First-principles data

[r²SCAN+U] Mg1 Mn1 O12 P3 Ti1 [#9]: magnetisation = 0.22 T
[r2SCAN] Ca1 Pd1 Y1 [#12]: elastic constant (C44) = 10.5 GPa, elastic constant (C55) = 12.8 GPa, elastic constant (C66) = 15.0 GPa, elastic constant (C15) = -8.8 GPa, elastic constant (C25) = 2.5 GPa, elastic constant (C35) = -0.2 GPa